{"compound": "potassium ytterbium cadmium arsenide (K₂YbCdAs₂)", "space_group": "P4̄m2", "method": "r2SCAN+rVV10", "unit-cell volume (6 atoms) [Å³]": 172.7}
{"compound": "intermetallic MgSn₃", "space_group": "I4/mmm", "method": "rev-vdW-DF2", "conventional cell volume (Z = 2) [Å³]": 206.8, "volume per atom [Å³]": 25.85}